DFT results

Q: What does r2SCAN meta-GGA give for Cu8Bi (P-3)?
A: The cell volume is 1028 Å³ and the number of atoms in the cell is 72.

Task: estimate the r2SCAN meta-GGA result for CmFeC2 (Amm2, No. 38).
Answer: cell volume V (8 atoms) 104.4 Å³

Task: estimate the r2SCAN meta-GGA result for Co2IrNi3Ga2 (P-4m2).
Answer: unit cell volume (Z = 1) 94.39 Å³

Task: estimate the DFT-LDA result for CaPtWO6 (P312, No. 149).
Answer: volume of the unit cell (Z = 1) 111.9 Å³

Task: estimate the HSE03 result for MnFe2Ni (R-3m, No. 166).
Answer: cell volume (hexagonal axes) 158.3 Å³ and number of atoms in the cell 12

Q: What does OFR2 give for VCr7 (P4/mmm, No. 123)?
A: The cell volume (8 atoms) is 90.16 Å³.

Q: What does DFT (PBEsol) give for Al2B3N2P3 (Cm, No. 8)?
A: The unit cell volume (Z = 2) is 239.1 Å³.

Q: What does PET-OMat-S (machine-learned potential) give for Fe3Sn (Fm-3m, No. 225)?
A: The unit cell volume (16 atoms) is 217.0 Å³ and the volume per atom is 13.56 Å³.